Computed values

| crystal | space group | case | method | remark | result |
|---|---|---|---|---|---|
| TaNi | No. 166 | - | DFT (r2SCAN) | the magnetic order is undecided | net moment 0.13 μB per atom |
| Ti2CoAl5 | P4/mmm | at 4.5 GPa | TASK | doubtful: the run may have ended in a false, metastable or unconverged electronic or spin state | net moment 0.19 μB per atom |
| Mg2SiO4 | No. 164 | -2.4% biaxial strain parallel to (0001), zero out-of-plane strain | hybrid DFT (HSE06) | - | mean electron mass 0.42 electron masses |
| Y3Mg3IrPt2 | No. 189 | - | DFT (r2SCAN) | - | permittivity at 633 nm (ε1) -7.8; permittivity at 633 nm (ε2) 18 |
| YAuSnS3 | No. 62 | - | DFT (r2SCAN) | - | nearest neighbours (Au–S) 2.31 Å; nearest neighbours (Sn–S) 2.67 Å; nearest neighbours (Y–S) 2.70 Å |
| SrCaN2H | P-1 | - | BEEF-vdW | - | density of states within about 0.4 eV of the Fermi level 0.407 states/eV per atom; energy of mixing from Sr2N2H and Ca2N2H in the C2/c structure 9.978 meV/atom |
| LiBa2TcH6 | No. 164 | - | DFT (r2SCAN) | - | electron density of states mass 2.6 m_e; effective density of conduction states at 300 K 1.1e+20 per cm³; distance to the next conduction band 0.24 eV; hole mass 8.1 m_e; hole density of states mass 23 m_e; effective density of valence states at 300 K 2.7e+21 per cm³ |
| YInTe2 | P2/m | - | r2SCAN+rVV10 | - | energy above hull 51 meV/atom; cohesive energy 4.11 eV/atom; density 5.54 g/cm³; formation energy with spin-orbit coupling -1.102 eV/atom |